Task: estimate the HSE06+SOC result for Si0.625Ge0.25Sn0.125/Ge on Si(001).
Answer: CBM of Ge relative to Si₀.₆₂₅Ge₀.₂₅Sn₀.₁₂₅ 0.317 eV, VBM of Si₀.₆₂₅Ge₀.₂₅Sn₀.₁₂₅ relative to Ge -0.339 eV, calculated band gap Eg of Si₀.₆₂₅Ge₀.₂₅Sn₀.₁₂₅ 0.477 eV and calculated band gap Eg of Ge 0.455 eV

Q: What does HSE06+SOC give for the Si₀.₅Ge₀.₅–Si₀.₈₁₂₅Ge₀.₁₅₆₂₅Sn₀.₀₃₁₂₅ heterointerface on a (110) Si₀.₅Ge₀.₅ substrate?
A: The CBM of Si₀.₈₁₂₅Ge₀.₁₅₆₂₅Sn₀.₀₃₁₂₅ relative to Si₀.₅Ge₀.₅ is -0.171 eV, the VBM of Si₀.₅Ge₀.₅ relative to Si₀.₈₁₂₅Ge₀.₁₅₆₂₅Sn₀.₀₃₁₂₅ is 0.151 eV, the calculated band gap Eg of Si₀.₅Ge₀.₅ is 0.991 eV and the calculated band gap Eg of Si₀.₈₁₂₅Ge₀.₁₅₆₂₅Sn₀.₀₃₁₂₅ is 0.971 eV.

Q: What does HSE06+SOC give for the Si₀.₅Ge₀.₅–Si₀.₈₁₂₅Ge₀.₁₈₇₅ heterointerface on a (001) Ge substrate?
A: The CBM of Si₀.₈₁₂₅Ge₀.₁₈₇₅ relative to Si₀.₅Ge₀.₅ is -0.293 eV, the VBM of Si₀.₅Ge₀.₅ relative to Si₀.₈₁₂₅Ge₀.₁₈₇₅ is 0.138 eV, the calculated band gap Eg of Si₀.₅Ge₀.₅ is 0.668 eV and the calculated band gap Eg of Si₀.₈₁₂₅Ge₀.₁₈₇₅ is 0.513 eV.

Task: estimate the HSE06+SOC result for the Al₀.₇₅Ga₀.₂₅As–Al₀.₅Ga₀.₅As₀.₈₇₅P₀.₁₂₅ heterointerface on a (001) GaAs substrate.
Answer: CBM of Al₀.₅Ga₀.₅As₀.₈₇₅P₀.₁₂₅ relative to Al₀.₇₅Ga₀.₂₅As 0.0682 eV, VBM of Al₀.₇₅Ga₀.₂₅As relative to Al₀.₅Ga₀.₅As₀.₈₇₅P₀.₁₂₅ -0.101 eV, calculated band gap Eg of Al₀.₇₅Ga₀.₂₅As 1.96 eV and calculated band gap Eg of Al₀.₅Ga₀.₅As₀.₈₇₅P₀.₁₂₅ 1.93 eV